Computed values

[a dielectric-dependent hybrid + SOC] K0.5Na0.5Ta0.5Nb0.5O3–K0.5Na0.5NbO3 heterointerface (substrate: K0.5Na0.5Ta0.5Nb0.5O3(001)): valence band lineup (K0.5Na0.5Ta0.5Nb0.5O3 measured from K0.5Na0.5NbO3) = -0.088 eV, calculated energy gap of K0.5Na0.5Ta0.5Nb0.5O3 = 3.460 eV, calculated energy gap of K0.5Na0.5NbO3 = 3.070 eV
[DFT (r2SCAN)] magnesium molybdate (Cmcm): G = 43.9 GPa, Young's modulus = 108 GPa, Poisson's ratio σ = 0.22, volumetric mass density = 3.90 g/cc, bulk modulus −V(∂P/∂V) = 60.8 GPa, universal anisotropy factor AU = 0.43
[DFT (r2SCAN)] Zr2TiAgN (P4/mmm): G = 84.3 GPa, Young's modulus = 215 GPa, Poisson's ratio σ = 0.27, volumetric mass density = 7.04 g/cc, bulk modulus −V(∂P/∂V) = 158 GPa, universal anisotropy factor AU = 0.26
[r2SCAN+rVV10 with HSE06 band edges] MgHgZn2Se4 (I-42m), Li incorporated on the Mg sublattice: transition level (+1/-1) above Ev = 0.26 eV, transition level (+1/-1) below Ec = 1.72 eV
[DFT (r2SCAN)] MgGaN (P4/nmm), (100) surface, ending in MgGaN over MgGaN: half the trace of the surface stress tensor (tensile positive) = -0.5 N/m
[DFT (r2SCAN)] Ba3RhAg (P2_1/m): absorption cross section per particle volume (C_abs/V) for a small sphere immersed in water, 400 to 700 nm = 23 μm²/μm³, absorption cross section per particle volume (C_abs/V) for a small sphere immersed in water, 700 to 1350 nm = 9.4 μm²/μm³
[DFT (LDA)] SnBr2I2 (C2/c): electron effective mass = 0.88 m_0
[DFT (r2SCAN)] Sr2IrSi3 (Fmmm): ε2^inter(3 eV) = 11, ε2^inter(5 eV) = 4.8